r²SCAN predicts that Be2ZnS3 [Imm2, #44] has a formation energy from the elements of -1.1 eV per atom.
r²SCAN predicts that V3Mo3Ge2 [R32] has an electronic DOS in a window of about ±0.2 eV centered on the Fermi energy of 0.400 states/eV per atom.
PET-OMAD-S+D3(BJ) (machine-learned potential) gives CdSbCl [P2_1/m, #11] an isotropic Poisson ratio (VRH) of 0.310.
r²SCAN predicts that NbScGe [P4/nmm, #129] (remark: metallic, and in good metals electrons carry most of the heat) has a Pugh's ratio B/G of 2.73, a longitudinal sound velocity of 5.40 km/s, a shear sound velocity of 2.68 km/s, a mean sound velocity vm of 3.01 km/s, a Debye temperature (ΘD) of 335 K and a κ_min of 0.84 W/mK.